Calculated properties

monoclinic LaPtO3 (#12); DFT (r2SCAN); n(O 2p) per atom summed over filled states 4.8; centroid of the occupied O 2p PDOS (E_VBM = 0) -3.93 eV
monoclinic La3IrPt2 (#12); DFT (r2SCAN); n(La 5d) per atom summed over filled states 2.1; occupied La 5d band center relative to the Fermi level -2.69 eV; n(La 4f) per atom summed over filled states 0.2; occupied La 4f band center relative to the Fermi level -2.53 eV; n(Ir 5d) per atom summed over filled states 8.0; occupied Ir 5d band center relative to the Fermi level -2.46 eV
orthorhombic K2Zr2O5 (#52); DFT (r2SCAN); n(K 3p) per atom summed over filled states 6.0; centroid of the occupied K 3p PDOS (E_VBM = 0) -11.96 eV; n(Zr 4d) per atom summed over filled states 1.8; centroid of the occupied Zr 4d PDOS (E_VBM = 0) -2.51 eV; n(O 2p) per atom summed over filled states 5.0; centroid of the occupied O 2p PDOS (E_VBM = 0) -1.50 eV
tetragonal SrLa2Zn3 (#123); DFT (r2SCAN); n(La 5d) per atom summed over filled states 2.8; occupied La 5d band center relative to the Fermi level -1.56 eV; n(La 4f) per atom summed over filled states 0.2; occupied La 4f band center relative to the Fermi level -0.92 eV; n(Zn 3d) per atom summed over filled states 10; occupied Zn 3d band center relative to the Fermi level -7.20 eV
tetragonal LaYZn2As2O2 (#99); DFT (r2SCAN); n(La 5d) per atom summed over filled states 1.4; centroid of the occupied La 5d PDOS (E_VBM = 0) -4.25 eV; n(La 4f) per atom summed over filled states 0.2; centroid of the occupied La 4f PDOS (E_VBM = 0) -3.20 eV; n(Y 4d) per atom summed over filled states 1.3; centroid of the occupied Y 4d PDOS (E_VBM = 0) -4.29 eV
monoclinic Rb3NdAc2S6 (#12); r2SCAN+rVV10; n(Rb 4p) per atom summed over filled states 6.0; centroid of the occupied Rb 4p PDOS (E_VBM = 0) -9.72 eV; n(Nd 5d) per atom summed over filled states 1.7; n(Ac 6d) per atom summed over filled states 1.8; n(Ac 5f) per atom summed over filled states 0.5; centroid of the occupied Ac 5f PDOS (E_VBM = 0) -1.89 eV
tetragonal Rb4Ag3Cl10 (#139); r2SCAN+rVV10; n(Rb 4p) per atom summed over filled states 6.0; occupied Rb 4p band center relative to the Fermi level -9.52 eV; n(Ag 4d) per atom summed over filled states 9.5; occupied Ag 4d band center relative to the Fermi level -3.62 eV; n(Cl 3p) per atom summed over filled states 5.6; occupied Cl 3p band center relative to the Fermi level -2.32 eV
Sc2FeRh5B2 (P4/mbm); DFT (r2SCAN); n(Sc 3d) per atom summed over filled states 1.7; occupied Sc 3d band center relative to the Fermi level -2.95 eV; n(Fe 3d) per atom summed over filled states 6.3; occupied Fe 3d band center relative to the Fermi level -4.05 eV; n(Rh 4d) per atom summed over filled states 8.3; occupied Rh 4d band center relative to the Fermi level -3.34 eV
monoclinic Pd3RhTe8 (#12); r2SCAN+rVV10; n(Te 5p) per atom summed over filled states 4.1; occupied Te 5p band center relative to the Fermi level -3.43 eV
tetragonal SrLa2Au2 (#127); DFT (r2SCAN); n(La 5d) per atom summed over filled states 2.4; occupied La 5d band center relative to the Fermi level -1.79 eV; n(La 4f) per atom summed over filled states 0.1; occupied La 4f band center relative to the Fermi level -1.86 eV; n(Au 5d) per atom summed over filled states 9.6; occupied Au 5d band center relative to the Fermi level -4.87 eV
monoclinic Co4CuAl12 (#12); DFT (r2SCAN); n(Co 3d) per atom summed over filled states 8.1; occupied Co 3d band center relative to the Fermi level -2.12 eV; n(Cu 3d) per atom summed over filled states 9.7; occupied Cu 3d band center relative to the Fermi level -4.06 eV; n(Al 3p) per atom summed over filled states 2.2; occupied Al 3p band center relative to the Fermi level -4.42 eV
hexagonal Ti4CuGaC2 (#187); DFT (r2SCAN); n(Ti 3d) per atom summed over filled states 2.8; occupied Ti 3d band center relative to the Fermi level -2.31 eV; n(Cu 3d) per atom summed over filled states 9.7; occupied Cu 3d band center relative to the Fermi level -3.08 eV; n(Ga 4s) per atom summed over filled states 1.2; occupied Ga 4s band center relative to the Fermi level -5.88 eV
monoclinic RbPdAuCl6 (#8); r2SCAN+rVV10; n(Rb 4p) per atom summed over filled states 6.0; centroid of the occupied Rb 4p PDOS (E_VBM = 0) -9.23 eV; n(Pd 4d) per atom summed over filled states 8.8; centroid of the occupied Pd 4d PDOS (E_VBM = 0) -1.61 eV; n(Au 5d) per atom summed over filled states 9.0; centroid of the occupied Au 5d PDOS (E_VBM = 0) -4.89 eV
monoclinic La2YCo2 (#15); DFT (r2SCAN); n(Co 3d) per atom summed over filled states 7.9; occupied Co 3d band center relative to the Fermi level -1.77 eV
orthorhombic SrLaAgSi3 (#69); DFT (r2SCAN); n(Si 3p) per atom summed over filled states 3.2; occupied Si 3p band center relative to the Fermi level -3.18 eV
orthorhombic ZrIr6Ga5 (#65); DFT (r2SCAN); n(Ga 4p) per atom summed over filled states 2.2; occupied Ga 4p band center relative to the Fermi level -4.94 eV
Yb3P2S8 (P-3m1); r2SCAN+rVV10; n(Yb 5d) per atom summed over filled states 1.4; n(Yb 4f) per atom summed over filled states 13.5; occupied Yb 4f band center relative to the Fermi level -0.15 eV; n(P 3p) per atom summed over filled states 2.8; n(S 3p) per atom summed over filled states 4.5; occupied S 3p band center relative to the Fermi level -4.35 eV
monoclinic BaInSe2 (#14); r2SCAN+rVV10; n(Ba 5p) per atom summed over filled states 6.0; occupied Ba 5p band center relative to the Fermi level -13.76 eV; n(In 5s) per atom summed over filled states 1.4; occupied In 5s band center relative to the Fermi level -4.78 eV; n(In 5p) per atom summed over filled states 1.5; n(Se 4p) per atom summed over filled states 4.9
triclinic BaGaB4O8(OH)·H2O (#2); DFT (r2SCAN); n(H 1s) per atom summed over filled states 0.4; centroid of the occupied H 1s PDOS (E_VBM = 0) -6.35 eV; n(B 2p) per atom summed over filled states 1.1; centroid of the occupied B 2p PDOS (E_VBM = 0) -4.62 eV; n(O 2p) per atom summed over filled states 5.0; centroid of the occupied O 2p PDOS (E_VBM = 0) -2.78 eV
orthorhombic Sc5ZrPt6 (#71); DFT (r2SCAN); n(Sc 3d) per atom summed over filled states 1.8; occupied Sc 3d band center relative to the Fermi level -3.09 eV; n(Zr 4d) per atom summed over filled states 3.0; occupied Zr 4d band center relative to the Fermi level -3.46 eV; n(Pt 5d) per atom summed over filled states 9.0; occupied Pt 5d band center relative to the Fermi level -3.89 eV
orthorhombic SrZn6 (#62); DFT (r2SCAN); n(Zn 3d) per atom summed over filled states 10; occupied Zn 3d band center relative to the Fermi level -7.76 eV
Cs2KIn3F12 (R-3m); DFT (r2SCAN); n(Cs 5p) per atom summed over filled states 5.9; centroid of the occupied Cs 5p PDOS (E_VBM = 0) -4.21 eV; n(K 3p) per atom summed over filled states 6.0; centroid of the occupied K 3p PDOS (E_VBM = 0) -9.05 eV; n(In 5s) per atom summed over filled states 0.4; centroid of the occupied In 5s PDOS (E_VBM = 0) -4.06 eV
monoclinic Ta2Si2O8(SO4) (#9); DFT (r2SCAN); n(O 2p) per atom summed over filled states 5.0; centroid of the occupied O 2p PDOS (E_VBM = 0) -2.95 eV
Cu4Au3Zn4 (Immm); DFT (r2SCAN); n(Cu 3d) per atom summed over filled states 9.8; occupied Cu 3d band center relative to the Fermi level -3.08 eV; n(Au 5d) per atom summed over filled states 9.8; occupied Au 5d band center relative to the Fermi level -5.12 eV; n(Zn 3d) per atom summed over filled states 10; occupied Zn 3d band center relative to the Fermi level -7.78 eV